First-principles data

At the r2SCAN level, LiY₂AlSi₂ (space group P6̄2m) shows a total magnetic moment per atom of 0.11 Bohr magnetons per atom. According to r2SCAN, Sr₂GeC₃H₂ (space group P3̄m1) has a total magnetic moment per atom of 0.00 Bohr magnetons per atom. According to PBE, HfCrB₄ (space group Cmmm) has a total magnetic moment per atom of 0.00 Bohr magnetons per atom. According to HSE06, Na₅AgSb₂S₆ (space group Pm) has a total magnetic moment per atom of 0.00 Bohr magnetons per atom. At the r2SCANh level, K2NaAlP2 (space group Ibam) shows a total magnetic moment per atom of 0.00 Bohr magnetons per atom. According to r2SCAN, MnCrF₆ (space group R3̄) has a total magnetic moment per atom of 0.00 Bohr magnetons per atom. At the HSE06+D3 level, CsSbO₂ (space group P2₁/m) shows a total magnetic moment per atom of 0.00 Bohr magnetons per atom. At the PBE level, BSO₄F (space group Cc) shows a total magnetic moment per atom of 0.00 Bohr magnetons per atom. According to PBEsol, Co₃Ge₂(112̄0) (space group P6̄m2) (3.9 Å thin film) has a total magnetic moment per atom of 0.57 Bohr magnetons per atom. At the r2SCAN level, MgSi(OH)₆ (space group P1) shows a total magnetic moment per atom of 0.00 Bohr magnetons per atom. According to r2SCAN, Y₃Sc₃OsTe₂ (space group P6̄2m) has a total magnetic moment per atom of 0.00 Bohr magnetons per atom. According to r2SCAN+rVV10, MgSO₃·5H₂O (space group Cm) has a total magnetic moment per atom of 0.00 Bohr magnetons per atom.